Simulation summary

Task: estimate the BEEF-vdW result for Sr2ZnSn2OS6 in #113.
Answer: energy of formation -1.28 eV per atom

Q: What does r2SCAN meta-GGA give for Ti4CoIr in #31?
A: The energy of formation is -0.46 eV per atom.

Q: What does SevenNet-0 (machine-learned potential) give for Hf2Zr2FeCoNi2 in Amm2 (1 + 1 superlattice)?
A: The energy of formation is -0.41 eV per atom.

Q: What does HSE06 hybrid DFT give for rock-salt KH?
A: The energy of formation is -0.22 eV per atom.
Measurements on it find a formation enthalpy of -57.7 kJ/mol (rock-salt, 298 K).

Task: estimate the r2SCAN meta-GGA result for TiV2Ga in #63.
Answer: energy of formation -0.27 eV per atom

Q: What does r2SCAN meta-GGA give for LaScCu2 in #123?
A: The energy of formation is -0.17 eV per atom.

Task: estimate the r2SCAN meta-GGA result for ordered SiAs0.5P0.5 in #38.
Answer: energy of formation 0.09 eV per atom

Q: What does r2SCAN meta-GGA give for FeSnSi in #139?
A: The energy of formation is 0.10 eV per atom.

Task: estimate the r2SCAN meta-GGA result for ZnFe2S4 in #121.
Answer: energy of formation -0.61 eV per atom

Task: estimate the rev-vdW-DF2 result for Pt4S3SeTe4 in P3m1.
Answer: energy of formation -0.02 eV per atom

Q: What does r2SCAN meta-GGA give for MgHfCu2 in #225?
A: The energy of formation is -0.14 eV per atom.

Task: estimate the DFT (PBEsol) result for HfVIr6 in #225.
Answer: energy of formation -0.63 eV per atom

Task: estimate the r2SCAN meta-GGA result for Li2IrPtCd2In2 in #115.
Answer: energy of formation -0.43 eV per atom

Q: What does r2SCAN+rVV10 give for SrMgCu2Zn2 in #164?
A: The energy of formation is -0.16 eV per atom.

Q: What does r2SCAN+rVV10 give for Ra6BaIr2Te2 in P-3m1?
A: The energy of formation is -0.68 eV per atom.

Task: estimate the r2SCAN+rVV10 result for C7H9Cl2GaN in #12.
Answer: energy of formation -0.29 eV per atom